{"compound": "orthorhombic GeS", "space_group": "Pnma", "method": "optB86b-vdW", "barrier height for layer gliding [meV/Å²]": 8.65}
{"compound": "rhombohedral Y2S3", "space_group": "R-3m, No. 166", "method": "r²SCAN+rVV10", "barrier height for layer gliding [meV/Å²]": 1.43}
{"compound": "La4Si2I", "space_group": "R-3m", "method": "r²SCAN+rVV10", "barrier height for layer gliding [meV/Å²]": 6.26, "interlayer sliding barrier (at the harder gap if there are two) [meV/Å²]": 6.26}
{"compound": "rhombohedral BaGa", "space_group": "R-3m, No. 166", "method": "r²SCAN+rVV10", "barrier height for layer gliding [meV/Å²]": 0.38, "interlayer sliding barrier (at the harder gap if there are two) [meV/Å²]": 0.38}
{"compound": "orthorhombic GdTe3", "space_group": "Cmcm, No. 63", "method": "r²SCAN+rVV10", "barrier height for layer gliding [meV/Å²]": 3.99, "interlayer sliding barrier (at the harder gap if there are two) [meV/Å²]": 3.99}
{"compound": "r-BN", "space_group": "R3m", "method": "r²SCAN+rVV10", "barrier height for layer gliding [meV/Å²]": 0.97, "interlayer sliding barrier (at the harder gap if there are two) [meV/Å²]": 0.97}
{"compound": "trigonal Sr2Bi2Se5", "space_group": "P-3m1, No. 164", "method": "r²SCAN+rVV10", "barrier height for layer gliding [meV/Å²]": 2.85}
{"compound": "rhombohedral Ac4Ir2I", "space_group": "R-3m, No. 166", "method": "r²SCAN+D4", "barrier height for layer gliding [meV/Å²]": 5.07, "interlayer sliding barrier (at the harder gap if there are two) [meV/Å²]": 5.07}
{"compound": "monoclinic CuNb4Te2Se6", "space_group": "C2/m, No. 12", "method": "r²SCAN+rVV10", "barrier height for layer gliding [meV/Å²]": 2.79, "interlayer sliding barrier (at the harder gap if there are two) [meV/Å²]": 2.79}
{"compound": "rhombohedral HfSn6Te8", "space_group": "R-3, No. 148", "method": "r²SCAN+rVV10", "barrier height for layer gliding [meV/Å²]": 6.61, "interlayer sliding barrier (at the harder gap if there are two) [meV/Å²]": 6.61}
{"compound": "hexagonal ZrCl2", "space_group": "P63/mmc, No. 194", "method": "r²SCAN+rVV10", "barrier height for layer gliding [meV/Å²]": 1.13}
{"compound": "rhombohedral MnTi3Se8", "space_group": "R-3m, No. 166", "method": "r²SCAN+rVV10", "barrier height for layer gliding [meV/Å²]": 2.52, "interlayer sliding barrier (at the harder gap if there are two) [meV/Å²]": 2.52}